Crystal  Symmetry  Functional  Result
Al1 Cu1 Nb1 Ni1  P63mc, hexagonal  HSE06  volume of the unit cell (Z = 2) 110.1 Å³
NiCuGa2  I-4m2  PBEsol  unit cell volume 99.70 Å³; number of atoms in the cell 8; volume per atom 12.46 Å³
B2 PdMn  -  RPBE  conventional cell volume (Z = 1) 31.17 Å³; volume per atom 15.58 Å³
CoAl32N31  P-43m  r²SCAN  cell volume (Z = 1) 681.0 Å³
Ga2 Ni3 Sc1  P63/mmc, hexagonal  HSE06  cell volume (12 atoms) 161.7 Å³
monoclinic zirconia  -  PBEsol  cell volume V 139.8 Å³; number of atoms in the cell 12
Hf1 O6 Sr2 Ti1  P4mm, tetragonal  PBEsol  conventional cell volume (10 atoms) 129.3 Å³; volume per atom 12.93 Å³
Cs1 F6 Fe1  R-3, rhombohedral  r²SCAN  cell volume V (hexagonal axes, Z = 3) 392.5 Å³
K1 Na1 S1  P4/nmm, tetragonal  PBEsol  unit-cell volume (Z = 2) 165.2 Å³
Au1 Cu5 Sn6  P-3m1, trigonal  AM05  unit-cell volume (Z = 1) 229.9 Å³
indium nitride  -  r²SCAN  unit-cell volume (4 atoms) 62.37 Å³; volume per atom 15.59 Å³
Cu1 Rh3 Zr4  Pmmm, orthorhombic  r²SCAN  unit cell volume 140.5 Å³; number of atoms in the cell 8